Q: What does r2SCAN+rVV10 give for amorphous SiZrOxNy (Si:Zr = 86:14, O:N = 34:66) (remark: a learned potential made the glass)?
A: The harmonic heat capacity (500 K) is 0.834 J/(g K) and the harmonic heat capacity (600 K) is 0.891 J/(g K).

Q: What does r²SCAN give for amorphous Ni0.54Zr0.19Si0.27 (remark: a learned potential made the glass)?
A: The harmonic heat capacity (100 K) is 0.228 J/(g K), the harmonic heat capacity (150 K) is 0.310 J/(g K), the harmonic heat capacity (200 K) is 0.355 J/(g K), the harmonic heat capacity (250 K) is 0.381 J/(g K), the harmonic heat capacity (300 K) is 0.398 J/(g K) and the harmonic heat capacity (400 K) is 0.415 J/(g K).

Task: estimate the r2SCAN+rVV10 result for amorphous C0.4Si0.38N0.22 (density 2.234 g/cm³) (remark: a learned potential made the glass).
Answer: harmonic heat capacity (100 K) 0.195 J/(g K), harmonic heat capacity (150 K) 0.370 J/(g K), harmonic heat capacity (200 K) 0.530 J/(g K), harmonic heat capacity (250 K) 0.666 J/(g K), harmonic heat capacity (300 K) 0.778 J/(g K) and harmonic heat capacity (400 K) 0.941 J/(g K)

Q: What does r²SCAN give for amorphous Co42Fe23B21Si14 (remark: a learned potential made the glass)?
A: The harmonic heat capacity (100 K) is 0.223 J/(g K), the harmonic heat capacity (150 K) is 0.331 J/(g K), the harmonic heat capacity (200 K) is 0.402 J/(g K), the harmonic heat capacity (250 K) is 0.447 J/(g K), the harmonic heat capacity (300 K) is 0.477 J/(g K) and the harmonic heat capacity (400 K) is 0.513 J/(g K).

Task: estimate the r2SCAN+rVV10 result for amorphous hafnium germanium oxide (Ge/(Hf+Ge) = 0.07) (remark: a learned potential made the glass).
Answer: harmonic heat capacity (100 K) 0.118 J/(g K), harmonic heat capacity (150 K) 0.175 J/(g K), harmonic heat capacity (200 K) 0.219 J/(g K), harmonic heat capacity (250 K) 0.253 J/(g K), harmonic heat capacity (300 K) 0.278 J/(g K) and harmonic heat capacity (400 K) 0.310 J/(g K)

Task: estimate the r2SCAN+rVV10 result for amorphous Si0.83N0.17 (density 2.543 g/cm³) (remark: a learned potential made the glass).
Answer: harmonic heat capacity (100 K) 0.267 J/(g K), harmonic heat capacity (150 K) 0.430 J/(g K), harmonic heat capacity (200 K) 0.556 J/(g K), harmonic heat capacity (250 K) 0.650 J/(g K), harmonic heat capacity (300 K) 0.718 J/(g K) and harmonic heat capacity (400 K) 0.805 J/(g K)

Q: What does r2SCAN+rVV10 give for amorphous Ta0.31Ti0.27Zr0.27Y0.15O2.08 (remark: a learned potential made the glass)?
A: The harmonic heat capacity (100 K) is 0.162 J/(g K), the harmonic heat capacity (150 K) is 0.250 J/(g K), the harmonic heat capacity (200 K) is 0.318 J/(g K), the harmonic heat capacity (250 K) is 0.370 J/(g K), the harmonic heat capacity (300 K) is 0.407 J/(g K) and the harmonic heat capacity (400 K) is 0.456 J/(g K).

Q: What does r2SCAN+rVV10 give for amorphous In0.56Si0.25Sn0.11Zn0.08O1.64 (remark: a learned potential made the glass)?
A: The harmonic heat capacity (100 K) is 0.182 J/(g K), the harmonic heat capacity (150 K) is 0.264 J/(g K), the harmonic heat capacity (200 K) is 0.329 J/(g K), the harmonic heat capacity (250 K) is 0.378 J/(g K), the harmonic heat capacity (300 K) is 0.415 J/(g K) and the harmonic heat capacity (400 K) is 0.466 J/(g K).

Q: What does r2SCAN+rVV10 give for amorphous Sn0.71Mg0.22Ga0.07O1.745 (remark: a learned potential made the glass)?
A: The harmonic heat capacity (500 K) is 0.497 J/(g K) and the harmonic heat capacity (600 K) is 0.514 J/(g K).

Task: estimate the r2SCAN+rVV10 result for amorphous Al39Sn32Zn29 oxide (remark: a learned potential made the glass).
Answer: harmonic heat capacity (100 K) 0.192 J/(g K), harmonic heat capacity (150 K) 0.294 J/(g K), harmonic heat capacity (200 K) 0.379 J/(g K), harmonic heat capacity (250 K) 0.445 J/(g K), harmonic heat capacity (300 K) 0.494 J/(g K) and harmonic heat capacity (400 K) 0.560 J/(g K)

Q: What does r2SCAN+rVV10 give for amorphous Ta0.82Ti0.18O2.41 (remark: a learned potential made the glass)?
A: The harmonic heat capacity (100 K) is 0.136 J/(g K), the harmonic heat capacity (150 K) is 0.200 J/(g K), the harmonic heat capacity (200 K) is 0.251 J/(g K), the harmonic heat capacity (250 K) is 0.289 J/(g K), the harmonic heat capacity (300 K) is 0.319 J/(g K) and the harmonic heat capacity (400 K) is 0.358 J/(g K).

Q: What does r²SCAN give for amorphous Fe0.59Zr0.17Ta0.09Si0.15 (remark: a learned potential made the glass; some cells are partly ordered)?
A: The harmonic heat capacity (100 K) is 0.202 J/(g K), the harmonic heat capacity (150 K) is 0.270 J/(g K), the harmonic heat capacity (200 K) is 0.305 J/(g K), the harmonic heat capacity (250 K) is 0.325 J/(g K), the harmonic heat capacity (300 K) is 0.336 J/(g K) and the harmonic heat capacity (400 K) is 0.349 J/(g K).

Q: What does r2SCAN+rVV10 give for amorphous C73H14Si13 at 2.051 g/cm³ (remark: a learned potential made the glass)?
A: The harmonic heat capacity (500 K) is 1.24 J/(g K) and the harmonic heat capacity (600 K) is 1.39 J/(g K).

Q: What does r2SCAN+rVV10 give for amorphous Ge47S53 (remark: a learned potential made the glass)?
A: The harmonic heat capacity (100 K) is 0.275 J/(g K), the harmonic heat capacity (150 K) is 0.355 J/(g K), the harmonic heat capacity (200 K) is 0.401 J/(g K), the harmonic heat capacity (250 K) is 0.428 J/(g K), the harmonic heat capacity (300 K) is 0.444 J/(g K) and the harmonic heat capacity (400 K) is 0.462 J/(g K).

Q: What does r2SCAN+rVV10 give for amorphous In70Ga30 oxide (remark: a learned potential made the glass)?
A: The harmonic heat capacity (500 K) is 0.450 J/(g K) and the harmonic heat capacity (600 K) is 0.464 J/(g K).

Q: What does r2SCAN+rVV10 give for amorphous Si0.55P0.3K0.15O1.925 (remark: a learned potential made the glass; the cells have voids)?
A: The harmonic heat capacity (100 K) is 0.296 J/(g K), the harmonic heat capacity (150 K) is 0.435 J/(g K), the harmonic heat capacity (200 K) is 0.550 J/(g K), the harmonic heat capacity (250 K) is 0.647 J/(g K), the harmonic heat capacity (300 K) is 0.728 J/(g K) and the harmonic heat capacity (400 K) is 0.853 J/(g K).